Calculated properties

monoclinic C8H8BNF2 (P21, No. 4) by derived from the Bethe-Salpeter equation (on r²SCAN's bands) and from G0W0 with the Bethe-Salpeter equation (from r²SCAN) -> singlet exciton energy minus twice the triplet exciton energy 0.37 eV, triplet exciton energy ET 0.92 eV